crystal, symmetry, functional, result
CsSnSe3, #2, r2SCAN+rVV10, unit cell volume 324.3 Å³; number of atoms in the cell 10
titanium nitride, -, PBE, unit cell volume 76.72 Å³; number of atoms in the cell 8
LiLuSe2, #166, HSE06, unit cell volume (hexagonal axes) 266.5 Å³; number of atoms in the cell 12; volume per atom 22.21 Å³
Zr2AuNiCu2In2, P-4m2, r2SCAN+rVV10, unit cell volume 133.4 Å³; number of atoms in the cell 8